{"formula": "Mg2PbCl6", "sg": "P-31m", "case": "+3% biaxial strain in the (0001) plane, other dimensions held", "xc": "DFT (LDA)", "remark": "doubtful", "hole conductivity effective mass (directional harmonic mean) [m0]": 0.970}
{"formula": "ordered Si0.5Ge0.5O2", "sg": "P21", "case": "4 + 4 superlattice", "xc": "DFT-r2SCAN", "hole conductivity effective mass (directional harmonic mean) [m0]": 3.240}
{"formula": "silver lithium iodide Ag4LiI5", "sg": "R-3m", "xc": "DFT-PBEsol", "remark": "doubtful", "hole conductivity effective mass (directional harmonic mean) [m0]": 0.698}
{"formula": "AgPO3", "sg": "C2/m", "xc": "BEEF-vdW", "hole conductivity effective mass (directional harmonic mean) [m0]": 1.160}
{"formula": "Rb2CaClI3", "sg": "Immm", "xc": "DFT-r2SCAN", "remark": "doubtful", "hole conductivity effective mass (directional harmonic mean) [m0]": 1.565}
{"formula": "Al4GaNP4", "sg": "Imm2", "case": "-1% uniaxial strain along [001]", "xc": "TASK", "hole conductivity effective mass (directional harmonic mean) [m0]": 0.448}
{"formula": "Tl2NbO3F", "sg": "I4mm", "case": "-1% uniaxial strain along [100]", "xc": "DFT-PBEsol", "remark": "doubtful", "hole conductivity effective mass (directional harmonic mean) [m0]": 0.854}
{"formula": "magnesium cadmium telluride MgCd2Te3", "sg": "C2", "case": "+4.5% shear strain between [100] and [010]", "xc": "optB88-vdW", "hole conductivity effective mass (directional harmonic mean) [m0]": 0.393}
{"formula": "CsRbLiSb", "sg": "P21/m", "xc": "mBEEF", "remark": "doubtful", "hole conductivity effective mass (directional harmonic mean) [m0]": 2.735}
{"formula": "MgSiO3", "sg": "C2/m", "xc": "MN12-L", "hole conductivity effective mass (directional harmonic mean) [m0]": 2.673}
{"formula": "potassium lithium niobium sulfide KLiNb2S6", "sg": "R3", "case": "+1% biaxial strain in the (10-10) plane", "xc": "GLLB-SC", "hole conductivity effective mass (directional harmonic mean) [m0]": 0.865}
{"formula": "SrHOF", "sg": "P63mc", "case": "+1.5% shear strain between [1-100] and [11-20]", "xc": "WC", "remark": "doubtful", "hole conductivity effective mass (directional harmonic mean) [m0]": 4.881}
{"formula": "Ga4P2AsSb", "sg": "P-4m2", "xc": "mBJ", "hole conductivity effective mass (directional harmonic mean) [m0]": 0.221}
{"formula": "RaMgSbH", "sg": "P3m1", "xc": "DFT-PBEsol", "hole conductivity effective mass (directional harmonic mean) [m0]": 0.592, "G_Hill [GPa]": 24.30, "E_VRH [GPa]": 59.35, "elastic modulus C11 [GPa]": 85.83, "elastic modulus C12 [GPa]": 28.86}
{"formula": "rubidium potassium sulfide RbKS", "sg": "Pnma", "xc": "DFT (LDA)", "hole conductivity effective mass (directional harmonic mean) [m0]": 1.415}
{"formula": "Al2GeSe", "sg": "I-42d", "xc": "DFT-r2SCAN", "hole conductivity effective mass (directional harmonic mean) [m0]": 0.531}
{"formula": "H2Ba2SOI2", "sg": "Cm", "xc": "rVV10", "remark": "doubtful", "hole conductivity effective mass (directional harmonic mean) [m0]": 2.975}
{"formula": "YHTeSe", "sg": "Pm", "xc": "vdW-DF2", "hole conductivity effective mass (directional harmonic mean) [m0]": 0.402, "maximum phonon frequency at Γ (simulation cell) [cm-1]": 2237, "mixing energy relative to YHSe2 and YHTe2 in the P21/m structure [meV per atom]": 21.86}
{"formula": "Rb3Te2Se", "sg": "P3", "xc": "vdW-DF2", "hole conductivity effective mass (directional harmonic mean) [m0]": 1.593}
{"formula": "strontium manganese tungsten oxide SrMnWO6", "sg": "P312", "xc": "SCAN+rVV10", "hole conductivity effective mass (directional harmonic mean) [m0]": 1.933, "highest spin moment of any atom [Bohr magnetons]": 2.728}
{"formula": "RbFeTe2", "sg": "C2/c", "xc": "DFT-r2SCAN", "hole conductivity effective mass (directional harmonic mean) [m0]": 0.801, "maximum phonon frequency at Γ (simulation cell) [cm-1]": 246.2, "highest spin moment of any atom [Bohr magnetons]": 3.409}
{"formula": "C11H15CuCl2N2O2", "sg": "P1", "case": "at 4 GPa", "xc": "mTASK", "remark": "doubtful", "hole conductivity effective mass (directional harmonic mean) [m0]": 3.494}
{"formula": "cesium indium bismuth iodide Cs2InBiI6", "sg": "R3", "case": "+2.25% shear strain between [1-100] and [0001]", "xc": "optB88-vdW", "remark": "doubtful: the cells may differ in a second way, such as a distortion that only some of them made, so their differences needn't come from the stated change", "hole conductivity effective mass (directional harmonic mean) [m0]": 0.074}
{"formula": "lanthanum lutetium oxide LaLuO3", "sg": "P3m1", "case": "-1.6% biaxial strain in the (11-20) plane", "xc": "mBJ", "hole conductivity effective mass (directional harmonic mean) [m0]": 1.647}